Calculated properties

We ran r2SCAN with spin–orbit coupling on Zr₂InC MAX phase (P6₃/mmc) (remark: The undoped crystal's own electrons and holes change the coefficient by 10 μV/K or more up to 10²¹ per cm³ at 300 K, up to 10²¹ at 600 K and up to 10²¹ at 900 K, and the second set's often at heavier doping and lower temperature too. Those values hang on the overlap, and on giving electrons and holes the same relaxation time. r2SCAN can close a real gap. HSE06 gives these bands no gap) and found that its intrinsic electrical conductivity divided by the relaxation time at 300 K is 290 ×10¹⁸ per Ω m s, its intrinsic electrical conductivity divided by the relaxation time at 600 K is 300 ×10¹⁸ per Ω m s and its intrinsic electrical conductivity divided by the relaxation time at 900 K is 300 ×10¹⁸ per Ω m s.